DFT results

- T-YTaO4 in I41/a, (112) surface, ending in O over 2 O, from the bulk band edges: HSE06 surface electron affinity 2.50 eV
- TiPdPtZn in No. 119: r2SCAN plasma energy ħω_p 1.53 eV, Fermi velocity v_F (rms) 2.93 ×10⁵ m/s, ρλ 74.4 ×10⁻¹⁶ Ω m², plasma frequency along the direction where it is lowest 1.25 eV, ω_p,max 1.65 eV, product of bulk resistivity and mean free path (ρ_0λ) along the optimal axis 69.1 ×10⁻¹⁶ Ω m²
- Ce2Te4O11 in C2/c: r2SCAN+U E_hull 0.0 meV per atom, density 5.98 g/cc
- Zr2NiGe2 in No. 12: r2SCAN enthalpy of formation -0.85 eV/atom
- TiV2 in No. 139: r2SCAN n(Ti 3d) per atom summed over filled states 3.0, occupied Ti 3d band center relative to the Fermi level -1.43 eV, n(V 3d) per atom summed over filled states 3.9, occupied V 3d band center relative to the Fermi level -1.58 eV
- PbFCl-type SrClF, 300 K: r2SCAN 50% thermal conductivity accumulation frequency at 100 nm grain size 86 cm⁻¹, 90% thermal conductivity accumulation frequency at 100 nm grain size 238 cm⁻¹
- Pb3Ge2O7 in R-3c, on the lattice of Pb3Si2O7: HSE06 calculated E_g 2.78 eV
- ordered GeBiTe1.5Se1.5 in No. 8: Hartree-Fock+SOC (remark: doubtful: it includes the strain energy of another functional's geometry) ΔH_mix relative to GeBiTe3 (P-31m) and GeBiSe3 (P-31m) 6.893 meV per atom
- BaPdPtIn5 in No. 44: r2SCAN n(Ba 5p) per atom summed over filled states 6.0, occupied Ba 5p band center relative to the Fermi level -13.81 eV, n(Pd 4d) per atom summed over filled states 9.3, occupied Pd 4d band center relative to the Fermi level -3.33 eV, n(Pt 5d) per atom summed over filled states 9.1, occupied Pt 5d band center relative to the Fermi level -3.37 eV
- La4Ir7Ge6 in No. 229: r2SCAN density of states at the Fermi level 0.43 per eV per atom
- ordered Hf0.5Zr0.5O2 in No. 7, (Y_Hf–Al_Hf) defect complex, long-range-ordered alloy: PBE0 E_b (positive if bound) for (Al_Hf-Y_Hf)^2- formed from Al_Hf^1- + Y_Hf^1- -0.02 eV
- As2SeS2 in No. 14, N_S defect, crystallographic site 4e at (0.37, 0.63, 0.38), synthesis conditions most favoring the defect: r2SCAN+rVV10 with HSE06 band edges (remark: further charges may be stable) formation energy (charge +3, Fermi level at VBM) 3.15 eV, formation energy (charge +2, Fermi level at VBM) 2.90 eV, formation energy (charge +1, Fermi level at VBM) 3.04 eV, formation energy (charge 0, Fermi level at VBM) 3.00 eV, formation energy (charge -1, Fermi level at VBM) 3.59 eV